Simulation summary

formula; space group; method; result
tetragonal MgLa5Te8; I-4, no. 82; r²SCAN+rVV10; "La-5d N(EF) per eV per La atom 0.87; La-4f N(EF) per eV per La atom 0.22; Te-5s N(EF) per eV per Te atom 0.013; Te-5p N(EF) per eV per Te atom 0.064"
Ba3Ag4Ga4; Immm; r2SCAN; "Ba-5d N(EF) per eV per Ba atom 0.68; Ag-4d N(EF) per eV per Ag atom 0.066; Ga-4s N(EF) per eV per Ga atom 0.048; Ga-4p N(EF) per eV per Ga atom 0.99"
orthorhombic SnIr2Ge; Pmmn, no. 59; r2SCAN; "Ir-5d N(EF) per eV per Ir atom 0.30; Sn-5s N(EF) per eV per Sn atom 0.044; Sn-5p N(EF) per eV per Sn atom 0.18; Ge-4s N(EF) per eV per Ge atom 0.051; Ge-4p N(EF) per eV per Ge atom 0.17"
hexagonal Cu3Mg; P63/mmc, no. 194; r2SCAN; Cu-3d N(EF) per eV per Cu atom 0.068
cubic Laves phase Pt2Eu; -; r2SCAN; "Eu-5d N(EF) per eV per Eu atom 0.36; Eu-4f N(EF) per eV per Eu atom 0.97; Pt-5d N(EF) per eV per Pt atom 0.60"
hexagonal Al3Zr5Sc; P63/mcm, no. 193; r2SCAN; "Sc-3d N(EF) per eV per Sc atom 0.59; Zr-4d N(EF) per eV per Zr atom 0.97; Al-3p N(EF) per eV per Al atom 0.19"
tetragonal Pt9RhMn2; P4/mmm, no. 123; r2SCAN; "Mn-3d N(EF) per eV per Mn atom 0.17; Rh-4d N(EF) per eV per Rh atom 1.60; Pt-5d N(EF) per eV per Pt atom 0.98"
HfCuGa; P63/mmc; r2SCAN; "Hf-5d N(EF) per eV per Hf atom 1.16; Cu-3d N(EF) per eV per Cu atom 0.24; Ga-4s N(EF) per eV per Ga atom 0.005; Ga-4p N(EF) per eV per Ga atom 0.37"
cubic Al2Y6N; Fm-3m, no. 225; r2SCAN; "Y-4d N(EF) per eV per Y atom 1.09; Al-3p N(EF) per eV per Al atom 0.14; N-2p N(EF) per eV per N atom 0.15"
tetragonal Ga2IrHf2; P4/mnc, no. 128; r2SCAN; "Hf-5d N(EF) per eV per Hf atom 0.19; Ir-5d N(EF) per eV per Ir atom 0.12; Ga-4s N(EF) per eV per Ga atom 0.003; Ga-4p N(EF) per eV per Ga atom 0.039"
cubic W2VTa; F-43m, no. 216; r2SCAN; "Ta-5d N(EF) per eV per Ta atom 0.72; V-3d N(EF) per eV per V atom 1.32; W-5d N(EF) per eV per W atom 0.46"
LaAgSbO; P4/nmm; r2SCAN; "La-5d N(EF) per eV per La atom 0.087; La-4f N(EF) per eV per La atom 0.026; Ag-4d N(EF) per eV per Ag atom 0.11; Sb-5s N(EF) per eV per Sb atom 0.020; Sb-5p N(EF) per eV per Sb atom 0.73; O-2p N(EF) per eV per O atom 0.020"
tetragonal Pt4Pd8La; I4/mmm, no. 139; r2SCAN; "La-5d N(EF) per eV per La atom 0.22; La-4f N(EF) per eV per La atom 0.020; Pd-4d N(EF) per eV per Pd atom 0.93; Pt-5d N(EF) per eV per Pt atom 1.15"
tetragonal In2Rh2Ca; P4/mbm, no. 127; r2SCAN; "Ca-3d N(EF) per eV per Ca atom 0.11; Rh-4d N(EF) per eV per Rh atom 0.35; In-5s N(EF) per eV per In atom 0.026; In-5p N(EF) per eV per In atom 0.29"
NbSn2; P6222; r2SCAN; "Nb-4d N(EF) per eV per Nb atom 1.59; Sn-5s N(EF) per eV per Sn atom 0.032; Sn-5p N(EF) per eV per Sn atom 0.17"
monoclinic NiCoAs4; P2/m, no. 10; r2SCAN; "Co-3d N(EF) per eV per Co atom 0.30; Ni-3d N(EF) per eV per Ni atom 0.15; As-4s N(EF) per eV per As atom 0.015; As-4p N(EF) per eV per As atom 0.16"